| Formula | Space group | Method | Result |
|---|---|---|---|
| Ga$_2$Na$_6$As$_3$P | Cm | GGA-PBEsol | unit cell volume 570.9 Å³; number of formula units Z 2 |
| Tl$_2$Co$_3$O$_8$ | C2/m | GGA-PBEsol | unit cell volume 286.6 Å³; number of formula units Z 2 |
| Ca2Al2Te5 | P-3m1 | r2SCAN+D3(BJ) | unit cell volume 293.9 Å³; number of formula units Z 1; volume per atom 32.66 Å³ |
| Sc3HfZr2Ni6 | C2/m | HISS | unit cell volume 381.9 Å³; number of atoms in the cell 24; volume per atom 15.91 Å³ |
| ordered Al$_{0.25}$In$_{0.75}$Se | P1 | r2SCAN+D4 | unit cell volume (8 atoms) 215.8 Å³ |
| Cu$_6$MnTa | P4/mmm | rVV10 | unit cell volume 107.1 Å³; number of formula units Z 1 |
| BeSeO$_3$·H$_2$O | P2$_1$2$_1$2$_1$ | r²SCAN | unit cell volume 329.0 Å³; number of formula units Z 4; volume per atom 10.28 Å³ |
| SnSSe | R3m | PBE+D3(BJ) | unit cell volume (hexagonal axes, 9 atoms) 203.2 Å³; volume per atom 22.58 Å³ |
| Fe$_2$SrO$_4$ | Cmc2$_1$ | r²SCAN | unit cell volume (Z = 8) 786.8 Å³ |
| Mo2SiGe | P2/m | GGA-PBEsol | unit cell volume 58.82 Å³; number of atoms in the cell 4 |
| CoLuTeSe | P3m1 | GGA-PBEsol | unit cell volume 79.40 Å³; number of atoms in the cell 4 |
| AlGa$_2$Pd$_4$Sc | R$\bar{3}$m | r²SCAN | unit cell volume (hexagonal axes, Z = 3) 364.1 Å³ |
| monoclinic Sr2CeHfO6 | No. 14 | r²SCAN | unit cell volume (Z = 2) 295.8 Å³ |
| Ta2O5 | C2/m | HSE06 | unit cell volume 192.8 Å³; number of atoms in the cell 14 |
| FeTeSe | Pmn2$_1$ | r²SCAN | unit cell volume 112.9 Å³; number of atoms in the cell 6 |
| WC-type VC | - | LDA | unit cell volume (2 atoms) 17.62 Å³ |